Simulation summary

DFT (r2SCAN) run on CuPt₂ScO₆ (P1̄) (remark: the magnetic order is undecided) finished: net magnetic moment per formula unit = 0.00 μB
DFT (r2SCAN) run on Mn₂Cu₃Ge (P6₃/mmc) (remark: not the ground state) finished: net magnetic moment = 8.38 μB per formula unit
DFT-PBEsol run on EuLaZn₃In (P3m1) (remark: another spin order may be lower) finished: magnetic moment per formula unit = 7.20 μB
PBEsol+SOC run on Ni₄Cu (C2/m) (remark: another spin order may be lower) finished: total spin moment per formula unit = 2.06 μB
DFT (r2SCAN) run on Fe6CoGe (R-3m) finished: total spin moment = 17.65 μB per formula unit
DFT (r2SCAN) run on Na₂GaAlC₂ (P4̄m2) finished: magnetic moment per formula unit = 0.00 μB
r2SCANh run on Zn₃₂PoO₁₆S₁₅ (I4̄) finished: magnetic moment = 0.00 μB/formula unit
DFT (r2SCAN) run on Fe₄CoGa (P4/mmm) finished: total spin moment = 12.2 μB per formula unit
DFT (r2SCAN) run on Li₂NpPuS₄ (P2/m) finished: net magnetic moment per formula unit = 9.00 μB
DFT (r2SCAN) run on LaAg₈Zn₄ (I4/mmm) finished: total magnetic moment = 0.00 μB/formula unit
vdW-DF2 run on SrCrF6 (R-3m) (remark: another spin order may be lower) finished: net moment = 2.0 μB/formula unit
PBEsol+SOC run on UAsSe (P4/nmm) finished: net moment = 1.71 μB per formula unit
AM05 run on CrRh₆Au (P4/mmm) finished: magnetic moment per formula unit = 0.27 μB
DFT (r2SCAN) run on MgTaN₂ (I4₁/amd) finished: magnetic moment = 0.00 μB/formula unit
DFT (r2SCAN) run on Hf₄CN₃ (R3̄m) finished: net magnetic moment = 0.00 μB/formula unit
DFT (r2SCAN) run on Sc₃Mo₂Pb₂B₈ (P6̄m2) finished: net magnetic moment = 0.00 μB per formula unit
PBE+U run on FeNi₄Ag₃O₈ (C2/m) (remark: another spin order may be lower) finished: magnetic moment per formula unit = 2.1 μB
DFT (r2SCAN) run on NbMo₂C₂ (R3̄m) finished: net magnetic moment = 0.00 μB per formula unit
r2SCAN+rVV10 run on LaAc₂In (P4/mmm) (remark: the magnetic order is undecided) finished: total magnetic moment = 0.00 μB per formula unit
DFT (r2SCAN) run on Sr₃Pd₂ (P4/mbm) finished: net magnetic moment = 0.00 μB/formula unit
DFT (r2SCAN) run on HoScB₄ (Pbam) (remark: 4f moments left out) finished: net magnetic moment = 0.00 μB per formula unit
MS2 run on CaCu5-type lanthanum pentanickel finished: net moment per formula unit = 2.02 μB
DFT (LDA) run on Y₂Fe₃Al (P6₃/mmc) (remark: other calculations of this phase find no net moment) finished: total magnetic moment = 4.62 μB per formula unit
rev-vdW-DF2 run on 6R-PbI2 (R-3m) finished: total magnetic moment = 0.00 μB/formula unit
r2SCANh run on Ruddlesden–Popper Sr₃Sn₂O₇ (Cmc2₁) finished: magnetic moment = 0.00 μB per formula unit
DFT (r2SCAN) run on MgTi₂N₃ (Immm) finished: total spin moment = 0.00 μB per formula unit
r2SCAN+rVV10 run on YScSe₃ (P2/m) finished: net moment per formula unit = 0.00 μB
r2SCAN+rVV10 run on KCaNpCl6 (P-31c) finished: net magnetic moment per formula unit = 0.00 μB
DFT (r2SCAN) run on NbP₄O₁₂ (C2/c) finished: total magnetic moment per formula unit = 0.00 μB
r2SCANh run on Sc₅Ga₃ (P6₃/mcm) finished: total spin moment = 0.00 μB per formula unit
revTPSS run on Mo5Ge3 (P63/mcm) finished: total spin moment = 0.00 μB per formula unit
PBE+U run on alpha-iron(II) sulfate (Cmcm) (remark: other calculations of this phase find no net moment) finished: net moment = 4.00 μB per formula unit